Calculated properties

cubic La₁₂Rh₆Sn (space group Im3̄) was studied in r2SCAN meta-GGA, where its Fermi-level density of states equals 0.66 per eV per atom.
orthorhombic Sr₃Cu₃Zn₂ (space group Cmcm) was studied in r2SCAN meta-GGA, where its average Bader volume of Sr equals 21.5 Å^3, its average Bader volume of Cu equals 27.7 Å^3 and its average Bader volume of Zn equals 25.5 Å^3.
Sc4CuGa3 (space group R-3m) was studied in r2SCAN meta-GGA, where its elastic constant C11 equals 166 GPa, its elastic constant C12 equals 56.3 GPa, its elastic constant C13 equals 40.6 GPa, its elastic constant C33 equals 180 GPa, its elastic constant C44 equals 37.1 GPa and its elastic constant C14 equals -26.8 GPa.
Within r2SCAN meta-GGA, hexagonal Ti₅Si (space group P6̄2m) is found to have an elastic constant C11 of 188 GPa, an elastic constant C12 of 106 GPa, an elastic constant C13 of 92.4 GPa, an elastic constant C33 of 218 GPa and an elastic constant C44 of 80.6 GPa.
Within r2SCAN meta-GGA, Zr4RhSi (space group P4/mcc) is found to have a real permittivity ε′ at 633 nm of -3.6 and an optical dielectric constant (imaginary part, 633 nm) of 22.
Within r2SCAN meta-GGA, Bi2Cu2O2TeS (space group P4mm) (remark: without LO-TO splitting) is found to have a highest-frequency Γ mode without LO–TO splitting of 407 cm-1.
Within PBEsol+SOC, EuOBr (space group P4/nmm) is found to have a N(E) within ~0.2 eV of EF of 1.800 states/eV per atom, a maximum atom-resolved spin moment of 6.022 μB and a largest absolute orbital contribution to an atom's magnetic moment of 0.986 μB.
Within DFT-LDA, orthorhombic Y₄SbS₃ (space group Cmmm) is found to have a volume of 21.9 Å³/atom.